Simulation summary

Q: What does r2SCAN give for Mg6RhAg2 [P-3m1]?
A: The spectral extent of optical hyperbolicity is 0.00 eV and the average interband contribution to Im(ε) in the 800–2500 nm range is 30.

Q: What does HSE06 give for tetragonal LiLaO2 [#129]?
A: The electron band mass is 0.58 m_e.